Calculated properties

Ca₂AsI (101̄4)/Ba₃P₄ (100) heterointerface by r2SCAN+rVV10 with HSE06 band edges → Ev(film) - Ev(substrate) -0.562 eV, Ec(film) - Ec(substrate) 0.472 eV